Calculated properties

Calculations on NbPtAl$_{2}$ (P4/mmm) (uniaxial strain ε = -1.5% along [001]) with HSE06 (remark: without LO-TO splitting) yield a highest zone-center phonon of 346 cm-1. With rVV10, we obtain for ZrSn$_{2}$S$_{2}$Se$_{4}$ (P3m1) (uniaxial strain ε = -1.2% along [0001]) (remark: without LO-TO splitting) a highest zone-center phonon of 294 cm-1. With SevenNet-0 (machine-learned potential), we obtain for NbNi$_{4}$Ga (C2/m) ((010) biaxial strain, ε$_{∥}$ = +2%, ε$_{⊥}$ = 0) (remark: without LO-TO splitting) a highest zone-center phonon of 227 cm-1. With PBEsol, we obtain for In$_{2}$B$_{3}$P$_{5}$ (Imm2) (remark: without LO-TO splitting) a highest zone-center phonon of 741 cm-1. Calculations on Tl$_{2}$CdF$_{4}$ (I4/mmm) (in the unit cell of Tl$_{2}$ZnF$_{4}$) with r2SCAN (remark: without LO-TO splitting) yield a highest zone-center phonon of 657 cm-1. With PBEsol, we obtain for TaTiW$_{2}$ (Fm$\bar{3}$m) (remark: without LO-TO splitting) a highest zone-center phonon of 268 cm-1. Calculations on InAu$_{2}$Bi (Pmmn) with r2SCAN (remark: without LO-TO splitting) yield a highest zone-center phonon of 166 cm-1. Calculations on MgZn$_{3}$S$_{3}$Te (R3m) with PET-OMat-S (machine-learned potential) (remark: without LO-TO splitting) yield a highest zone-center phonon of 373 cm-1. With r2SCAN+rVV10, we obtain for Mo$_{3}$Se$_{4}$TeS (Cm) (remark: without LO-TO splitting) a highest zone-center phonon of 425 cm-1. Calculations on MgTiPd$_{2}$ (Fm$\bar{3}$m) (in the unit cell of MgHfPd$_{2}$) with PBEsol (remark: without LO-TO splitting) yield a highest zone-center phonon of 257 cm-1. With PET-OMat-S (machine-learned potential), we obtain for Ca2PI (P-3m1) (remark: without LO-TO splitting) a highest zone-center phonon of 256 cm-1. Calculations on SrZrWO$_{6}$ (P$\bar{3}$1c) with r2SCAN (remark: without LO-TO splitting) yield a highest zone-center phonon of 790 cm-1. Calculations on Ru$_{4}$NiPdAl$_{4}$ (Amm2) (uniaxial strain ε = -1.5% along [001]) with MACE-MPA-0 (machine-learned potential) (remark: without LO-TO splitting) yield a highest zone-center phonon of 309 cm-1. Calculations on GeS2 (I-42d) (-2.4% uniaxial strain along [110]) with PBEsol (remark: without LO-TO splitting) yield a highest zone-center phonon of 396 cm-1. With PET-OMAD-S (machine-learned potential), we obtain for MgAl$_{2}$P$_{2}$ (P6$_{3}$/mmc) (remark: without LO-TO splitting) a highest zone-center phonon of 434 cm-1. With PBEsol, we obtain for Sr$_{2}$Cr$_{3}$As$_{2}$O$_{2}$ (I$\bar{4}$m2) ((001)-plane biaxial strain: -2%) (remark: without LO-TO splitting) a highest zone-center phonon of 573 cm-1. Calculations on TaW$_{5}$Mo$_{4}$ (P4/mmm) with PET-OMAD-S (machine-learned potential) (remark: without LO-TO splitting) yield a highest zone-center phonon of 260 cm-1. With r2SCAN, we obtain for ZnSiAs$_{2}$ (R3m) (remark: without LO-TO splitting) a highest zone-center phonon of 439 cm-1. Calculations on MoCl3 (R-3c) with r2SCAN (remark: not the ground state; without LO-TO splitting) yield a highest zone-center phonon of 324 cm-1. Calculations on FePt (P4/nmm) with PBEsol (remark: without LO-TO splitting) yield a highest zone-center phonon of 294 cm-1. Calculations on Na$_{2}$PtI$_{6}$ (R$\bar{3}$) (uniaxial strain ε = -1.5% along [11$\bar{2}$0]) with HSE06+D3(BJ) (remark: without LO-TO splitting) yield a highest zone-center phonon of 191 cm-1. Calculations on Cd$_{4}$HgSSe$_{4}$ (R3m) with PBEsol (remark: without LO-TO splitting) yield a highest zone-center phonon of 270 cm-1. Calculations on ordered AlAs$_{0.2}$Sb$_{0.8}$ (R3m) with r2SCAN (remark: without LO-TO splitting) yield a highest zone-center phonon of 361 cm-1. With PBEsol, we obtain for BaPdMnGa (R3m) (remark: without LO-TO splitting) a highest zone-center phonon of 235 cm-1.